compound & symmetry & method & unit cell volume [Å³] & number of atoms in the cell \\
\hline
Ba$_2$MnNiAs$_2$N & P1, No. 1 & MACE-MPA-0 (machine-learned potential) & 151.3 & 7 \\